formula  symmetry  system  method  result
C14H14Cl2N2O4  P-1, #2  -  r2SCAN+rVV10  electron mass (along a) 12 m_e; electron mass (at 3° from b) 41 m_e
thallium ruthenium tungsten oxide (Tl2RuW3O12)  C2/m, #12  -  r²SCAN  energy above hull 54 meV/atom; cohesive energy 5.69 eV/atom; density 7.71 g/cm³; formation energy with spin-orbit coupling -1.854 eV/atom
Y2TeSe  R3m, #160  -  r2SCAN+rVV10  reflectance (450 nm) 21 %; reflectance (550 nm) 35 %; reflectance (633 nm) 60 %; reflectance (650 nm) 61 %
Au3SF2  Immm, #71  uniaxially strained by +2.4% along [100]  HSE06+D3(BJ)  calculated band gap 0.00 eV